Crystal  Space group  Method  Lower wavelength bound of a waveguide's anomalous-dispersion regime [nm]
Ba2ThS6  P4_2/nmc, #137  MPB, on r2SCAN+rVV10 with the gap of HSE06  729
ilmenite CdTiO3  -  MPB, on r2SCAN with the gap of HSE06  610
MgTeO4  P2/c  MPB, on r2SCAN with the gap of HSE06  638